Simulation summary

Crystal; Symmetry; Case; Functional; Result
MoSnMgO6; P42nm; -; r2SCAN meta-GGA; "number of 2p electrons per oxygen atom in filled states 5.0; occupied O 2p band centre relative to the VBM -2.66 eV"
Cr3Ti2HfGe3; Pnma; -; PBEsol+DMFT at 600 K with a fixed double counting, paramagnetic; "gap in the paramagnetic DMFT spectral function 0.0 eV; mass renormalisation factor within DMFT 1.92; electronic specific heat coefficient γ per formula unit from dynamical mean-field theory 41.6 mJ/(mol K²); equal-time local moment from DMFT 2.42 μB; local magnetic moment at long times in dynamical mean-field theory 1.18 μB"
Au6Cu5Hf; Immm; -; r2SCAN meta-GGA; formation energy from the elements -0.2 eV per atom
CaAlO4B; Ccc2; 600 K; r2SCAN meta-GGA; "median mean free path Λ of thermal energy carriers 8.5 nm; median phonon group velocity (heat-carrying modes) 3.3 km/s; thermal-conductivity-weighted median phonon lifetime 2.4 ps"